Calculated properties

barium strontium silicide BaSrSi<sub>4</sub> (#216) / PBEsol / cell volume V 539.8 Å³ / number of formula units Z 4
NaLi2Co4Ga5 (P4/nmm) / r2SCAN+rVV10 / cell volume 369.1 Å³ / number of formula units Z 2